Q: What does r2SCAN+U give for manganese niobium oxide (MnNb4O12) [P1] (at 600 K)?
A: The phonon frequency below which 50% of the heat is carried for a grain size of 100 nm is 68 1/cm and the phonon frequency below which 90% of the heat is carried for a grain size of 100 nm is 186 1/cm.

Task: estimate the HSE06 hybrid DFT result for wurtzite-kesterite Cu2ZnSiS4 (-1% uniaxial strain along [100]).
Answer: calculated lowest direct band-gap energy E_dir 3.157 eV
Experiment gives unstrained Cu2ZnSiS4 (wurtz-stannite, Pmn21) a smallest direct gap of 3.39 eV (single crystal, E perpendicular to c, extrapolated to 0 K, piezoreflectance).

Q: What does r2SCAN+rVV10 give for PtTeS [P3m1]?
A: The rigidity modulus is 40.3 GPa, the E is 99.9 GPa, the negative ratio of transverse to axial strain is 0.24, the mass per unit volume is 9.37 g/cm^3, the bulk modulus −V(∂P/∂V) is 49.6 GPa and the A^U is 3.0.

Q: What does HSE06+D3 give for GaNHF [P-3m1]?
A: The net magnetization is 0.00 μB per atom.

Q: What does HSE06 hybrid DFT give for aluminum-site vanadium in melt-quenched amorphous Al2O3 (mean over sites) (remark: this method missed its lab check; a learned potential made the glass)?
A: The vertical (Franck–Condon) -1 → 0 transition level above the VBM is 3.21 eV and the E_CBM − ε_vert(-1→0) is 2.25 eV.

Task: estimate the r2SCAN meta-GGA result for chalcopyrite ZnSnN2 [I-42d] (at 300 K).
Answer: force from third-order IFCs as % of that from second-order IFCs at classical thermal displacements 16, four-phonon scattering as a percentage of all scattering of heat-carrying phonons 6 and coherences' conductivity κ_C as a percentage of total lattice thermal conductivity 1

Q: What does PBE0 give for AgAuTlBiCl6 [R3]?
A: The calculated band gap is 3.99 eV.

Task: estimate the PET-OMat-S (machine-learned potential) result for MgMn2HgTe4 [Pm] (remark: not the ground state).
Answer: lowest ω_opt(Γ) (< 0 if imaginary) 23.37 1/cm

Task: estimate the r2SCAN+rVV10 with HSE06 band edges result for cadmium-site dysprosium (Dy_Cd) in cesium erbium cadmium telluride (CsErCdTe3) [Cmcm] (in the growth that favours it most) (remark: further charges may be stable).
Answer: defect formation energy at the valence band maximum (q = +1) 0.15 eV and defect formation energy at the valence band maximum (q = -1) 4.12 eV

Q: What does DFT-LDA give for the La-Zn-Al compound La2Zn3Al [Cm]?
A: The cell volume per atom is 21.0 Å³/atom.

Q: What does GW (G0W0 from r2SCAN) give for calcium magnesium antimonide (CaMg2Sb2) [P-3m1]?
A: The calculated band gap is 1.84 eV.

Task: estimate the r2SCAN+rVV10 result for cesium nickel chromium selenide (Cs2NiCrSe4) [C2/c].
Answer: Se 4p electron count per atom (filled states) 4.7 and Se 4p-band center vs. VBM (occupied states) -2.58 eV

Q: What does HSE06 hybrid DFT give for C20H24N4O8 [P-1]?
A: The calculated band gap is 2.66 eV.

Q: What does PBE0 give for Ba2SiO3(CN2) [P-62m]?
A: The cell volume per atom is 18.6 Å³/atom.

Q: What does PET-OMAD-S (machine-learned potential) give for LaInCdTeSe2 [Pm]?
A: The lowest ω_opt(Γ) (< 0 if imaginary) is 23.04 1/cm.

Task: estimate the r2SCAN meta-GGA result for calcium nickel aluminum arsenide (Ca2Ni3AlAs4) [P-4m2].
Answer: average interband contribution to Im(ε) in the 800–2500 nm range 16